Computed values

Q: What does r2SCAN+DMFT at 600 K with a fixed double counting, paramagnetic give for Nb4Fe2Ge (Cmmm) (double counting: fixed, bands: r2scan, kelvin: 600)?
A: The paramagnet's gap by DMFT is 0.0 eV, the paramagnet's largest lasting local moment along one axis by DMFT is 0.80 μB and the largest instantaneous local moment along one axis by DMFT is 1.92 μB.

Experiment gives YFe2SiC (Cmcm) a band gap of 0 eV (a metal, no gap).
Q: What does PBEsol+DMFT at 600 K with a fixed double counting, paramagnetic give for YFe2SiC (Cmcm) (double counting: fixed, bands: pbesol, kelvin: 600)?
A: The paramagnet's gap by DMFT is 0.0 eV, the mass enhancement by DMFT is 1.90, the electronic heat capacity coefficient γ by DMFT, per formula unit is 36.2 mJ/(mol K²), the paramagnet's largest lasting local moment along one axis by DMFT is 0.70 μB and the largest instantaneous local moment along one axis by DMFT is 1.84 μB.